Calculated properties

Formula; Symmetry; Theory; Result
cubic antiperovskite Sr3NSb; -; PET-OMAD-S (machine-learned potential); "mean coefficient of linear thermal expansion at T = 300 K 8.559 ppm/K; thermodynamic Grüneisen parameter γ_th at 300 K 0.862; heat capacity at constant pressure (300 K) 118.05 J/(mol K); S_298.15 195.60 J/(mol K)"
6H-Ba3DyRu2O9; -; DFT-r2SCAN; "molar heat capacity at constant volume at 50 K 76 J/(mol K); molar heat capacity at constant volume at 100 K 160 J/(mol K); molar heat capacity at constant volume at 200 K 260 J/(mol K); molar heat capacity at constant volume at 298 K 308 J/(mol K); molar heat capacity at constant volume at 600 K 354 J/(mol K); molar heat capacity at constant volume at 1000 K 366 J/(mol K)"
monoclinic CaCoSi2O6; No. 15; r²SCAN+U; "vib. entropy (50 K) 6 J/(mol K); vib. entropy (100 K) 31 J/(mol K); vib. entropy (200 K) 96 J/(mol K); vib. entropy (298 K) 156 J/(mol K); vib. entropy (600 K) 293 J/(mol K); vib. entropy (1000 K) 411 J/(mol K)"
Ir4Co6AgRh; Fmm2; PBEsol+DMFT; electronic specific-heat coefficient γ 114.14 mJ/(mol K²)
rhombohedral Rb6GeF12; No. 148; DFT-r2SCAN; "E_hull 79 meV/atom; cohesion energy 3.59 eV per atom; density of states at the Fermi level 0.72 per eV per atom; unenhanced Sommerfeld coefficient γ 32.1 mJ/(mol K²); density 3.35 g/cc"
Zr12AgZn3; P4/mmm; DFT-r2SCAN; "E_hull 60 meV/atom; cohesion energy 4.80 eV per atom; density of states at the Fermi level 0.83 per eV per atom; unenhanced Sommerfeld coefficient γ 31.5 mJ/(mol K²); density 7.03 g/cc"
orthorhombic Sc2Ni3; No. 64; DFT-r2SCAN; "E_hull 51 meV/atom; cohesion energy 4.83 eV per atom; density of states at the Fermi level 0.62 per eV per atom; unenhanced Sommerfeld coefficient γ 7.30 mJ/(mol K²); density 5.91 g/cc"
cubic Be4Sn5As4; No. 216; a learned potential, harmonic, on a structure that the potential relaxed and DFT didn't; "first phononic band gap edge ratio from a machine-learned interatomic potential (upper/lower, 1 when there is no gap) 2.13; zero-point vibrational energy (ZPVE) from a machine-learning interatomic potential 37.3 meV/atom; vibrational contribution to the entropy at T = 298 K (ML potential) 489 J/(mol K)"